According to PBEsol, La2RuCuZn4 (Amm2) has a Debye temperature derived from elastic moduli of 227.4 K.